Compound  Space group  Functional  Remark  Result
PuKSe2  #166  r²SCAN+rVV10  -  NV (300 K) 7.9e+18 per cm³; energy offset ΔE to the next same-spin valence band 0.57 eV; magnitude of the VBM offset between spin channels 1.66 eV
NiCa3  #63  r²SCAN+rVV10  -  Vzz(Ni) -1.55 ×10²¹ V/m²; Ni-site field-gradient asymmetry parameter 0.83; Ni quadrupolar coupling constant CQ (absolute value) 6.08 MHz; highest Ni NQR frequency 3.37 MHz
UBa2Rb2O6  #12  r²SCAN  -  energy above the hull (EAH) 28 meV/atom; cohesive energy 5.37 eV atom⁻¹; theoretical density 5.28 g/cc; formation energy E_f calculated with spin–orbit coupling (SOC) -2.837 eV atom⁻¹
K2SCl4I2  #139  vdW-DF3-opt2  -  cell volume per atom 29 Å3/atom
Pt3Co  #139  HSE  doubtful: it includes the strain energy of another functional's geometry  formation enthalpy -0.3 eV atom⁻¹
HgCd2S3  Cc  r²SCAN+SOC  The undoped crystal's own electrons and holes change the coefficient by 10 μV/K or more up to 10¹⁸ per cm³ at 900 K, and the second set's often at heavier doping and lower temperature too. Those values hang on the gap, and on giving electrons and holes the same relaxation time. r2SCAN usually makes a gap too narrow. HSE06 gives these bands a gap of 1.51 eV  S (undoped, τ ∝ 1/DOS, 600 K) -744 μV K⁻¹; S (undoped, τ ∝ 1/DOS, 900 K) -482 μV K⁻¹
PuNiBiO6  #163  r²SCAN+U  -  mean Bi Bader volume 17.6 Å^3; mean Ni Bader volume 8.8 Å^3; mean Pu Bader volume 13.0 Å^3; mean O Bader volume 13.8 Å^3
Sr4S3  #166  r²SCAN+rVV10  metallic, and in good metals electrons carry most of the heat  ratio of bulk modulus to shear modulus 1.88; longitudinal acoustic velocity 4.47 km/s; transverse elastic wave velocity vt 2.49 km/s; Debye velocity 2.77 km/s; TD 262 K; minimum lattice thermal conductivity κ_min 0.53 W/(m K)
Sn4Te3S2Se3  #8  r²SCAN+D3(BJ)  -  density of states within about 0.4 eV of the Fermi energy 0.141 states/eV per atom
SnZn5Au6  #10  r²SCAN  -  ρ × λ (worst axis) 12.3 ×10⁻¹⁶ Ω m²
silver(111) contact to 1L-WSSe (S side down)  -  r²SCAN+rVV10  -  work of separation without relaxation 0.647 J/m2; height of the monolayer above the substrate surface 2.75 Å; contact work function 4.63 eV; ΔE_vac on adding the sheet -0.926 eV
PaAg3Rb2Br12  #166  r²SCAN+rVV10  -  n(Rb 4p) per atom summed over filled states 6.0; occupied Rb 4p band center relative to the Fermi level -11.06 eV; n(Ag 4d) per atom summed over filled states 9.7; occupied Ag 4d band center relative to the Fermi level -3.36 eV; n(Pa 6d) per atom summed over filled states 2.6; n(Pa 5f) per atom summed over filled states 1.6